First-principles data

In2Ag4MgCa [C2/m] was studied in PET-OMat-S (machine-learned potential) (remark: doubtful), where its unit cell volume equals 333.7 Å³ and its number of formula units Z equals 2.

ZnPt2MgBa [I-4m2] was studied in LDA, where its unit cell volume equals 204.9 Å³ and its number of atoms in the cell equals 10.

LaAg2Si2 [P4/mmm] was studied in HSE06, where its unit cell volume equals 99.39 Å³ and its number of atoms in the cell equals 5.

ZnNiTiO9P2 [Pnma] was studied in r²SCAN+U, where its unit cell volume equals 653.5 Å³, its number of atoms in the cell equals 56 and its volume per atom equals 11.67 Å³.

Sn11AsS24 [R-3] was studied in r²SCAN+rVV10, where its unit cell volume (hexagonal axes) equals 2472 Å³, its number of formula units Z equals 3 and its volume per atom equals 22.89 Å³.

AlVWO6 [P-31c] was studied in r²SCAN+U, where its unit cell volume equals 182.7 Å³, its number of atoms in the cell equals 18 and its volume per atom equals 10.15 Å³.

Within SevenNet-l3i5 (machine-learned potential), Co3Mo [R-3m] is found to have a unit cell volume (hexagonal axes) of 416.4 Å³ and a number of formula units Z of 9.

Y2Hf5O13 [P-1] was studied in PBE, where its unit cell volume (Z = 1) equals 244.2 Å³ and its volume per atom equals 12.21 Å³.

Co3PtPd2O6 [C2/m] was studied in PET-OMAD-S (machine-learned potential), where its unit cell volume equals 241.5 Å³, its number of formula units Z equals 2 and its volume per atom equals 10.06 Å³.

ZrCu4O4 [P-1] was studied in r2SCAN, where its unit cell volume equals 795.6 Å³ and its number of formula units Z equals 8.

Within PBE, MnEr4Sb2 [I4/m] is found to have a unit cell volume (Z = 4) of 758.5 Å³ and a volume per atom of 27.09 Å³.

Within r2SCAN, Al8Pd2Sr [C2/m] is found to have a unit cell volume of 398.2 Å³ and a number of formula units Z of 2.

Within PBEsol, AlAg2Sr2 [Immm] is found to have a unit cell volume (10 atoms) of 262.0 Å³.

Within MS0, Cs2SrS2O8 [R-3m] is found to have a unit cell volume (hexagonal axes) of 661.2 Å³, a number of formula units Z of 3 and a volume per atom of 16.95 Å³.

Within r²SCAN+rVV10, BiTaO4 [P-1] is found to have a unit cell volume of 321.8 Å³ and a number of atoms in the cell of 24.

Within r²SCAN+rVV10, ordered PtGe0.5Si0.5 [P21/m] is found to have a unit cell volume of 124.9 Å³ and a number of atoms in the cell of 8.

BI3 [P63/m] was studied in LDA, where its unit cell volume (8 atoms) equals 269.7 Å³ and its volume per atom equals 33.71 Å³.

Within GFN1-xTB (tight binding), In2Ga3As5 [R3m] is found to have a unit cell volume (hexagonal axes) of 745.3 Å³, a number of formula units Z of 3 and a volume per atom of 24.84 Å³.

PbGeTe2 [R3m] was studied in r²SCAN+rVV10, where its unit cell volume (hexagonal axes) equals 365.4 Å³ and its number of atoms in the cell equals 12.

MnNiF8 [P-421m] was studied in r²SCAN+rVV10, where its unit cell volume equals 216.8 Å³, its number of atoms in the cell equals 20 and its volume per atom equals 10.84 Å³.

In4AsNSb2 [Pm] was studied in N12, where its unit cell volume (Z = 1) equals 218.2 Å³.

Within PBE0, AlAgTl2F6 [Fm-3m] is found to have a unit cell volume (Z = 4) of 633.2 Å³.

CuAuSrSi2 [I-4m2] was studied in PBEsol, where its unit cell volume (10 atoms) equals 181.2 Å³.

AlCa3P3 [Pnma] was studied in r²SCAN+rVV10, where its unit cell volume equals 631.4 Å³ and its number of formula units Z equals 4.

TaNb3As2Sb2 [Cm] was studied in PBEsol, where its unit cell volume equals 301.9 Å³ and its number of formula units Z equals 2.

Ti3SO5 [P31m] was studied in rVV10, where its unit cell volume (Z = 1) equals 128.0 Å³ and its volume per atom equals 14.22 Å³.

V4TiO5 [I4/m] was studied in r²SCAN+U, where its unit cell volume (20 atoms) equals 205.2 Å³ and its volume per atom equals 10.26 Å³.

PdPtSi [P63/mmc] was studied in optB88-vdW, where its unit cell volume equals 89.39 Å³ and its number of formula units Z equals 2.

Within r2SCAN, PuCdF6 [Fm-3m] is found to have a unit cell volume of 664.6 Å³ and a number of formula units Z of 4.

Within SCAN, In2Li2GeSe6 [Cc] is found to have a unit cell volume (44 atoms) of 1157 Å³ and a volume per atom of 26.30 Å³.

NbHfN2 [P63/mmc] was studied in r2SCAN, where its unit cell volume equals 89.16 Å³, its number of formula units Z equals 2 and its volume per atom equals 11.15 Å³.

Within HSE06, rhombohedral lanthanum aluminium oxide is found to have a unit cell volume (hexagonal axes) of 324.9 Å³ and a number of atoms in the cell of 30.